{"formula": "Ce5Am3N8", "sg": "R-3m", "xc": "r2SCAN", "energy above the convex hull [meV per atom]": 2, "cohesion energy [eV per atom]": 5.62, "DOS(EF) [per eV per atom]": 0.88, "unrenormalised electronic heat capacity coefficient [mJ/(mol K²)]": 33.4, "density [g cm⁻³]": 9.94}
{"formula": "Lu2RuB6", "sg": "Pbam", "xc": "r2SCAN", "energy above the convex hull [meV per atom]": 0.0, "cohesion energy [eV per atom]": 6.58, "DOS(EF) [per eV per atom]": 0.09, "unrenormalised electronic heat capacity coefficient [mJ/(mol K²)]": 1.89, "density [g cm⁻³]": 9.38}
{"formula": "Ta3Mn8Al", "sg": "P3m1", "xc": "r2SCAN", "energy above the convex hull [meV per atom]": 27, "cohesion energy [eV per atom]": 4.54, "DOS(EF) [per eV per atom]": 0.57, "unrenormalised electronic heat capacity coefficient [mJ/(mol K²)]": 16.1, "density [g cm⁻³]": 10.2, "formation energy per atom including spin-orbit coupling [eV per atom]": -0.105}
{"formula": "ordered Sc3In1.5Ga0.5", "sg": "P21/m", "xc": "r2SCAN", "energy above the convex hull [meV per atom]": 70, "cohesion energy [eV per atom]": 3.89, "DOS(EF) [per eV per atom]": 0.69, "unrenormalised electronic heat capacity coefficient [mJ/(mol K²)]": 8.10, "density [g cm⁻³]": 5.14}
{"formula": "Ag4Au7Ge", "sg": "P-1", "xc": "r2SCAN", "energy above the convex hull [meV per atom]": 68, "cohesion energy [eV per atom]": 3.27, "DOS(EF) [per eV per atom]": 0.29, "unrenormalised electronic heat capacity coefficient [mJ/(mol K²)]": 8.2, "density [g cm⁻³]": 14.42, "formation energy per atom including spin-orbit coupling [eV per atom]": 0.007}
{"formula": "TaMo3BeB3", "sg": "Amm2", "xc": "r2SCAN", "energy above the convex hull [meV per atom]": 0.0, "cohesion energy [eV per atom]": 6.48, "DOS(EF) [per eV per atom]": 0.41, "unrenormalised electronic heat capacity coefficient [mJ/(mol K²)]": 7.76, "density [g cm⁻³]": 9.82, "formation energy per atom including spin-orbit coupling [eV per atom]": -0.580}
{"formula": "Y2ScRhAl3Si2", "sg": "Amm2", "xc": "r2SCAN", "energy above the convex hull [meV per atom]": 7, "cohesion energy [eV per atom]": 5.10, "DOS(EF) [per eV per atom]": 0.28, "unrenormalised electronic heat capacity coefficient [mJ/(mol K²)]": 5.94, "density [g cm⁻³]": 4.61}
{"formula": "MnFeIr2", "sg": "P4/mmm", "xc": "r2SCAN", "energy above the convex hull [meV per atom]": 43, "cohesion energy [eV per atom]": 5.83, "DOS(EF) [per eV per atom]": 0.43, "unrenormalised electronic heat capacity coefficient [mJ/(mol K²)]": 4.00, "density [g cm⁻³]": 15.21, "formation energy per atom including spin-orbit coupling [eV per atom]": -0.293}
{"formula": "Pd7ZnSb2Te2", "sg": "I4/mmm", "xc": "r2SCAN", "energy above the convex hull [meV per atom]": 95, "cohesion energy [eV per atom]": 3.68, "DOS(EF) [per eV per atom]": 0.37, "unrenormalised electronic heat capacity coefficient [mJ/(mol K²)]": 10.4, "density [g cm⁻³]": 9.04, "formation energy per atom including spin-orbit coupling [eV per atom]": -0.358}
{"formula": "Mg2MnCr3S8", "sg": "R-3m", "xc": "r2SCAN", "energy above the convex hull [meV per atom]": 26, "cohesion energy [eV per atom]": 4.11, "DOS(EF) [per eV per atom]": 0.20, "unrenormalised electronic heat capacity coefficient [mJ/(mol K²)]": 6.7, "density [g cm⁻³]": 3.22}
{"formula": "Lu2Pd2Pb", "sg": "P4/mbm", "xc": "r2SCAN", "energy above the convex hull [meV per atom]": 0.0, "cohesion energy [eV per atom]": 4.80, "DOS(EF) [per eV per atom]": 0.52, "unrenormalised electronic heat capacity coefficient [mJ/(mol K²)]": 6.10, "density [g cm⁻³]": 12.01, "formation energy per atom including spin-orbit coupling [eV per atom]": -0.857}
{"formula": "TaPd6In", "sg": "P4/mmm", "xc": "r2SCAN", "energy above the convex hull [meV per atom]": 0.0, "cohesion energy [eV per atom]": 4.91, "DOS(EF) [per eV per atom]": 0.12, "unrenormalised electronic heat capacity coefficient [mJ/(mol K²)]": 2.24, "density [g cm⁻³]": 12.46, "formation energy per atom including spin-orbit coupling [eV per atom]": -0.537}
{"formula": "Sc4Rh2PtSn", "sg": "R-3m", "xc": "r2SCAN", "energy above the convex hull [meV per atom]": 100, "cohesion energy [eV per atom]": 5.45, "DOS(EF) [per eV per atom]": 0.40, "unrenormalised electronic heat capacity coefficient [mJ/(mol K²)]": 7.60, "density [g cm⁻³]": 7.93, "formation energy per atom including spin-orbit coupling [eV per atom]": -0.953}
{"formula": "Ni2RhTe4", "sg": "Imma", "xc": "r2SCAN", "energy above the convex hull [meV per atom]": 3, "cohesion energy [eV per atom]": 3.72, "DOS(EF) [per eV per atom]": 0.52, "unrenormalised electronic heat capacity coefficient [mJ/(mol K²)]": 8.61, "density [g cm⁻³]": 7.77, "formation energy per atom including spin-orbit coupling [eV per atom]": -0.311}
{"formula": "MgNbNi2", "sg": "P4/mmm", "xc": "r2SCAN", "energy above the convex hull [meV per atom]": 75, "cohesion energy [eV per atom]": 4.49, "DOS(EF) [per eV per atom]": 0.60, "unrenormalised electronic heat capacity coefficient [mJ/(mol K²)]": 5.68, "density [g cm⁻³]": 7.03}
{"formula": "BaSrCuAl", "sg": "R3m", "xc": "r²SCAN+rVV10", "energy above the convex hull [meV per atom]": 90, "cohesion energy [eV per atom]": 3.12, "DOS(EF) [per eV per atom]": 0.93, "unrenormalised electronic heat capacity coefficient [mJ/(mol K²)]": 8.80, "density [g cm⁻³]": 3.68}